According to DFT-HSE06, intermetallic YLu$_{3}$Al$_{4}$ in Im-3m has a cell volume of 354.0 Å³, a number of atoms in the cell of 16 and a volume per atom of 22.12 Å³.
At the DFT-r2SCAN level, Bi3Te4 in Cmmm shows a cell volume V of 511.7 Å³, a number of formula units Z of 2 and a volume per atom of 36.55 Å³.
According to PET-OMAD-S (machine-learned potential), the vanadium boride V$_{3}$B$_{4}$ in Immm has a unit-cell volume of 116.7 Å³, a number of atoms in the cell of 14 and a volume per atom of 8.338 Å³.
According to SevenNet-l3i5 (machine-learned potential), FeRuPd2 in P3m1 has a unit cell volume of 59.36 Å³ and a number of atoms in the cell of 4.
According to PET-OMAD-S (machine-learned potential), CuGeSiP$_{3}$ in Cm has a volume of the unit cell (Z = 2) of 219.7 Å³.
According to r2SCAN+rVV10, Er2TiS5 in I4/mmm has a cell volume (16 atoms) of 303.0 Å³.
According to GAM, intermetallic HfPd$_{2}$Mg in P6$_{3}$/mmc has a unit cell volume of 147.5 Å³, a number of formula units Z of 2 and a volume per atom of 18.44 Å³.
According to DFT-PBEsol, B11 TiAg in P4/nmm has a unit cell volume (Z = 2) of 66.44 Å³ and a volume per atom of 16.61 Å³.
According to DFT-r2SCAN, V2Ni in Fmmm has a unit cell volume of 145.6 Å³, a number of atoms in the cell of 12 and a volume per atom of 12.13 Å³.
At the DFT-r2SCAN level, AgBrF$_{4}$ in I4/mcm shows a unit cell volume (Z = 4) of 363.6 Å³.
According to DFT-r2SCAN, intermetallic Fe$_{5}$CoGa$_{2}$ in Pbam has a volume of the unit cell (Z = 2) of 193.2 Å³.
According to DFT-r2SCAN, MoMn16Rh15Si16 in Cm has a volume of the conventional unit cell (Z = 2) of 1339 Å³.
According to r2SCAN+rVV10, the lithium titanium fluoride Li$_{2}$TiF$_{6}$ in P-31m has a unit cell volume (Z = 1) of 88.95 Å³.
At the rVV10 level, intermetallic CrFe$_{4}$Pd in F-43m (remark: doubtful) shows a volume of the unit cell (24 atoms) of 301.9 Å³ and a volume per atom of 12.58 Å³.
At the DFT-PBEsol level, NiSrSO$_{6}$ in P312 shows a unit cell volume of 102.6 Å³, a number of formula units Z of 1 and a volume per atom of 11.40 Å³.
According to SCAN+rVV10, Ta$_{2}$Na$_{2}$SeS$_{3}$ in P3m1 has a unit cell volume of 143.0 Å³ and a number of formula units Z of 1.
At the DFT-r2SCAN level, the zirconium germanide Zr$_{2}$Ge$_{3}$ in Imma shows a conventional cell volume of 739.6 Å³ and a number of formula units Z of 8.
At the Tersoff (force field) level, SiGe in P-6m2 shows a cell volume V of 170.2 Å³ and a number of formula units Z of 4.
According to DFT-PBEsol, intermetallic AlIn$_{3}$ in I4/mmm has a unit cell volume of 188.0 Å³ and a number of formula units Z of 2.
According to PET-OMat-S (machine-learned potential), the cadmium selenide CdSe in Fm-3m has a cell volume (8 atoms) of 189.9 Å³.
At the PET-OMAD-S (machine-learned potential) level, intermetallic ZrVRe in Imma shows a unit cell volume of 198.7 Å³ and a number of formula units Z of 4.
According to DFT-r2SCAN, the lanthanum cobalt silicide La$_{5}$CoSi$_{2}$ in Pbam has a volume of the conventional unit cell (Z = 2) of 449.3 Å³ and a volume per atom of 28.08 Å³.
According to DFT-r2SCAN, ZrSnTe in P4/nmm has a cell volume V (6 atoms) of 147.3 Å³.
According to r2SCAN+rVV10, CrAt$_{2}$ in C2/m has a unit cell volume (6 atoms) of 216.4 Å³.
At the revPBE+D3 level, cubic perovskite CdCsF₃ in Pm3̄m, cubic shows a conventional cell volume (Z = 1) of 97.50 Å³.
At the PET-MAD-S 1.6 (machine-learned potential) level, Cd$_{3}$MgSTe$_{3}$ in P3m1 shows a cell volume V of 255.7 Å³, a number of formula units Z of 1 and a volume per atom of 31.96 Å³.
At the r2SCAN+rVV10 level, NiSb$_{2}$Te$_{5}$ in P1 shows a volume of the conventional unit cell (80 atoms) of 2382 Å³ and a volume per atom of 29.78 Å³.
At the r2SCAN+rVV10 level, BiMg3O5 in P-1 shows a unit cell volume (72 atoms) of 799.9 Å³ and a volume per atom of 11.11 Å³.
According to DFT-HSE06, the magnesium silver aluminum selenide MgAgAlSe$_{3}$ in Cc has a volume of the conventional unit cell (24 atoms) of 607.3 Å³ and a volume per atom of 25.30 Å³.
According to rVV10, C$_{5}$H$_{8}$S$_{3}$ in C2/c has a unit cell volume (Z = 4) of 739.1 Å³.
According to DFT-PBE, the tin titanium oxide SnTiO$_{3}$ in Amm2 has a unit cell volume (10 atoms) of 132.5 Å³.
At the DFT-PBE level, Ge2Sb2Te5 in Cm shows a cell volume (Z = 2) of 580.0 Å³.